Simulation summary

Compound & Symmetry & Method & Result \\
\hline
hafnium niobium arsenide (HfNbAs) & P4/nmm & PBEsol+DMFT & largest long-lived d-shell local moment in the paramagnetic state 0.039 μB; maximum short-time (τ = 0) d-shell moment 1.697 μB; m*/m_band 1.043 \\
TiPtSi & F-43m & PBEsol+DMFT & largest long-lived d-shell local moment in the paramagnetic state 0.045 μB; maximum short-time (τ = 0) d-shell moment 1.573 μB \\